DFT results

Compound  Space group  Case  Theory  Remark  900 K Seebeck coefficient when doped to 1e+18 carriers per cubic centimeter [μV/K]  900 K Seebeck coefficient when doped to 1e+19 carriers per cubic centimeter [μV/K]  900 K Seebeck coefficient when doped to 1e+20 carriers per cubic centimeter [μV/K]  900 K Seebeck coefficient when doped to 1e+21 carriers per cubic centimeter [μV/K]
orthorhombic SrZrO$_3$  #62  n-type carriers  HSE06 + spin-orbit coupling  -  -713  -515  -322  -152
gamma-SnF2  P41212  electrons  HSE06 + spin-orbit coupling  -  -707  -509  -315  -148
Ag2SiO3  P212121  holes  r2SCAN + spin-orbit coupling  The undoped crystal's own electrons and holes change the coefficient by 10 μV/K or more up to 10¹⁹ per cm³ at 900 K, and the second set's often at heavier doping and lower temperature too. Those values, of which some even have their sign reversed, hang on the gap, and on giving electrons and holes the same relaxation time. r2SCAN usually makes a gap too narrow. HSE06 gives these bands a gap of 2.00 eV  -188  551  390  201
CaPdP$_2$O$_7$  #74  hole carriers  HSE06 + spin-orbit coupling  -  716  518  318  106
NaHoSe2  R-3m  electrons  r2SCAN + spin-orbit coupling  -  -674  -476  -282  -116
MgTiRhAl  #216  hole carriers  r2SCAN + spin-orbit coupling  The undoped crystal's own electrons and holes change the coefficient by 10 μV/K or more up to 10¹⁸ per cm³ at 600 K and up to 10¹⁹ at 900 K, and the second set's often at heavier doping and lower temperature too. Those values hang on the gap, and on giving electrons and holes the same relaxation time. HSE06 gives these bands a gap of 1.11 eV  122  437  488  295